When the Y–Y complex (Y_Zr–Y_Hf) in HfO4Zr (Pc) (alloy in an ordered configuration) is calculated with hybrid DFT (HSE06) (remark: the host may rearrange around Y_Hf–Y_Zr(+2); shallow levels aren't counted), the maximum stable charge is 2 e.